Computed values

SnZnSe2 in P3m1, at 4 GPa by r²SCAN+D3(BJ) → calculated E_g (direct) 0.543 eV